Simulation summary

Y2Cu2Zn15 (R-3m, no. 166) by r2SCAN → nearest neighbours (Zn–Zn) 2.52 Å, nearest neighbours (Cu–Cu) 2.58 Å, nearest neighbours (Y–Cu) 3.05 Å
SmCoC2 (Amm2, no. 38) by r2SCAN → nearest neighbours (C–C) 1.37 Å, nearest neighbours (Co–C) 1.94 Å, nearest neighbours (Sm–C) 2.69 Å
Ba3YSb2O9 (P-3m1, no. 164) by r2SCAN → nearest neighbours (Sb–O) 2.00 Å, nearest neighbours (Y–O) 2.22 Å, nearest neighbours (Ba–O) 2.96 Å
Ag2RhF6 (P42/mnm) by r2SCAN → nearest neighbours (Rh–F) 1.94 Å, nearest neighbours (Ag–F) 2.30 Å
C-type thulium(III) oxide by r2SCAN → nearest neighbours (Tm–O) 2.20 Å
Ho5O4(TeO3)2Cl3 (C2/m, no. 12) by r2SCAN → nearest neighbours (Te–O) 1.82 Å, nearest neighbours (Ho–O) 2.13 Å, nearest neighbours (Ho–Cl) 2.84 Å
InAsSe3S (P1, no. 1) by r2SCAN+rVV10 → nearest neighbours (As–S) 2.18 Å, nearest neighbours (As–Se) 2.33 Å, nearest neighbours (In–S) 2.50 Å
AgAu2 (Immm) by r2SCAN → nearest neighbours (Ag–Ag) 2.89 Å, nearest neighbours (Au–Au) 2.89 Å
TlHSO4 (P21/m) by r2SCAN → nearest neighbours (H–O) 1.20 Å, nearest neighbours (S–O) 1.44 Å, nearest neighbours (Tl–O) 2.80 Å
YCo2SnC (Cmcm, no. 63) by r2SCAN → nearest neighbours (Co–C) 1.71 Å, nearest neighbours (Co–Sn) 2.53 Å, nearest neighbours (Y–C) 2.67 Å
CrMnRuSi (F-43m, no. 216) by r2SCAN → nearest neighbours (Cr–Mn) 2.55 Å, nearest neighbours (Cr–Si) 2.55 Å, nearest neighbours (Mn–Ru) 2.55 Å
CsCuCl3 (C2/m) by r2SCAN+rVV10 → nearest neighbours (Cu–Cl) 2.28 Å, nearest neighbours (Cs–Cl) 3.54 Å
InSbTe2 (P2_1/m, no. 11) by r2SCAN+rVV10 → nearest neighbours (Sb–Te) 2.83 Å, nearest neighbours (In–Te) 3.11 Å
Rb2Cd2Se2S (C2/m, no. 12) by r2SCAN+rVV10 → nearest neighbours (Cd–S) 2.46 Å, nearest neighbours (Cd–Se) 2.68 Å, nearest neighbours (Rb–S) 3.23 Å
CmSbBr6 (C2, no. 5) by r2SCAN+rVV10 → nearest neighbours (Sb–Br) 2.81 Å, nearest neighbours (Cm–Br) 2.86 Å
ZrCuIn (P-62m, no. 189) by r2SCAN → nearest neighbours (Cu–In) 2.61 Å, nearest neighbours (Zr–Cu) 2.86 Å
MgZr2O5 (Cmcm, no. 63) by r2SCAN → nearest neighbours (Zr–O) 1.98 Å, nearest neighbours (Mg–O) 2.01 Å
Y2Ni17 (R-3m, no. 166) by r2SCAN → nearest neighbours (Ni–Ni) 2.34 Å, nearest neighbours (Y–Ni) 2.89 Å
Cs4CdF6 (R-3c, no. 167) by r2SCAN → nearest neighbours (Cd–F) 2.26 Å, nearest neighbours (Cs–F) 2.91 Å
Ca4Rh2Zn3 (C2/m, no. 12) by r2SCAN → nearest neighbours (Rh–Zn) 2.52 Å, nearest neighbours (Ca–Rh) 2.79 Å
Ba2PmAg5S6 (C2/m) by r2SCAN → nearest neighbours (Ag–S) 2.40 Å, nearest neighbours (Pm–S) 2.85 Å, nearest neighbours (Ba–S) 3.17 Å
PdPtCuIn (F-43m, no. 216) by r2SCAN → nearest neighbours (Pd–Cu) 2.71 Å, nearest neighbours (Pt–In) 2.71 Å
Tb5Rh4Ge10 (P4/mbm, no. 127) by r2SCAN → nearest neighbours (Rh–Ge) 2.43 Å, nearest neighbours (Ge–Ge) 2.47 Å, nearest neighbours (Tb–Ge) 2.92 Å
YAg2BiSe4 (P2/m, no. 10) by r2SCAN → nearest neighbours (Ag–Se) 2.86 Å, nearest neighbours (Y–Se) 2.89 Å, nearest neighbours (Bi–Se) 2.94 Å
CaLa3Al8 (P3m1, no. 156) by r2SCAN → nearest neighbours (Al–Al) 2.80 Å, nearest neighbours (La–Al) 3.32 Å, nearest neighbours (Ca–Al) 3.34 Å
Ba2BiIrO6 (P-1) by r2SCAN → nearest neighbours (Ir–O) 1.97 Å, nearest neighbours (Bi–O) 2.30 Å, nearest neighbours (Ba–O) 2.76 Å
TlAgPaTe3 (Cmcm, no. 63) by r2SCAN+rVV10 → nearest neighbours (Ag–Te) 2.78 Å, nearest neighbours (Pa–Te) 3.11 Å, nearest neighbours (Tl–Te) 3.48 Å
BaGdAuSe2S (Cmcm, no. 63) by r2SCAN+rVV10 → nearest neighbours (Au–S) 2.56 Å, nearest neighbours (Au–Se) 2.59 Å, nearest neighbours (Gd–S) 2.81 Å, nearest neighbours (Ba–S) 3.15 Å
MnCoSi2 (P4/mmm, no. 123) by r2SCAN → nearest neighbours (Co–Si) 2.38 Å, nearest neighbours (Mn–Si) 2.38 Å
MgIrIn2 (Cmcm, no. 63) by r2SCAN → nearest neighbours (Ir–In) 2.73 Å, nearest neighbours (Mg–Ir) 2.83 Å
AgInBr5 (C2/c, no. 15) by r2SCAN+rVV10 → nearest neighbours (In–Br) 2.52 Å, nearest neighbours (Ag–Br) 2.62 Å
Zr6Zn5In (Immm, no. 71) by r2SCAN → nearest neighbours (Zr–Zn) 2.86 Å, nearest neighbours (Zr–In) 2.97 Å